DFT results

compound & space group & method & remark & result \\
\hline
monoclinic Eu1 K1 P1 Se4 & #11 & HSEsol & - & unit-cell volume (14 atoms) 409.2 Å³ \\
hexagonal scandium nitride & #187 & DFT-r2SCAN & - & unit-cell volume (2 atoms) 23.31 Å³ \\
In2GaAlN4 & Cm & DFT-PBE & - & unit-cell volume 216.2 Å³; number of formula units Z 2; volume per atom 13.51 Å³ \\
γ-germanium nitride & #227 & DFT-PBEsol & - & unit-cell volume (56 atoms) 558.0 Å³; volume per atom 9.965 Å³ \\
monoclinic La5 Sb6 Sc1 & #12 & DFT-r2SCAN & - & unit-cell volume 808.2 Å³; number of formula units Z 2 \\
tetragonal Ca1 H1 Ru1 Si1 & #129 & DFT-r2SCAN & - & unit-cell volume (Z = 2) 131.8 Å³; volume per atom 16.47 Å³ \\
trigonal C1 Mo1 N1 Ta1 & #156 & PET-OMat-S (machine-learned potential) & - & unit-cell volume 86.33 Å³; number of formula units Z 2 \\
monoclinic N4 Nb3 Ta1 & #12 & MACE-MPA-0 (machine-learned potential) & - & unit-cell volume 178.6 Å³; number of formula units Z 2 \\
hexagonal Be5 Ti1 & #191 & DFT-r2SCAN & - & unit-cell volume (6 atoms) 56.34 Å³; volume per atom 9.390 Å³ \\
trigonal Al1 Si1 Te3 & #162 & r²SCAN+rVV10 & - & unit-cell volume (Z = 2) 291.6 Å³ \\
tetragonal Bi1 K1 Zn1 & #129 & MACE-MPA-0 (machine-learned potential) & - & unit-cell volume 192.4 Å³; number of formula units Z 2; volume per atom 32.07 Å³ \\
monoclinic N3 Y2 Zr1 & #12 & DFT-r2SCAN & - & unit-cell volume 163.2 Å³; number of atoms in the cell 12 \\
monoclinic yttrium tantalate & #4 & DFT-PBEsol & - & unit-cell volume (12 atoms) 140.5 Å³ \\
tetragonal Fe1 Pd5 V2 & #115 & DFT-PBEsol & doubtful & unit-cell volume 109.6 Å³; number of formula units Z 1 \\
α-Sr$_{3}$P$_{2}$O$_{8}$ & - & PET-OMAD-S (machine-learned potential) & - & unit-cell volume (hexagonal axes, 39 atoms) 492.8 Å³ \\
cubic Al1 Co1 Ir1 Zr1 & #216 & DFT-r2SCAN & - & unit-cell volume (16 atoms) 241.9 Å³ \\
cubic As1 Pd1 Ru1 & #216 & PET-MAD-S 1.6 (machine-learned potential) & - & unit-cell volume (Z = 4) 189.3 Å³; volume per atom 15.77 Å³ \\
monoclinic As5 Ga2 In4 P1 & #8 & MACE-MPA-0 (machine-learned potential) & - & unit-cell volume (Z = 2) 651.0 Å³; volume per atom 27.12 Å³ \\
hexagonal B2 C2 Cd3 Sn3 & #187 & AM05 & - & unit-cell volume 175.1 Å³; number of formula units Z 1 \\
orthorhombic Ir1 Mg1 Zn1 & #38 & DFT-PBEsol & - & unit-cell volume (Z = 4) 174.1 Å³ \\
orthorhombic S1 Sb2 Se2 & #58 & MACE-MPA-0 (machine-learned potential) & - & unit-cell volume (10 atoms) 297.8 Å³ \\
NbZn2 & P6/mmm & DFT-r2SCAN & - & unit-cell volume 45.69 Å³; number of atoms in the cell 3 \\
monoclinic Cl3 Li1 Mn1 & #12 & DFT-r2SCAN & - & unit-cell volume (20 atoms) 419.6 Å³; volume per atom 20.98 Å³ \\
trigonal Ca1 Cu2 Se2 & #164 & DFT (LDA) & - & unit-cell volume 91.46 Å³; number of atoms in the cell 5; volume per atom 18.29 Å³ \\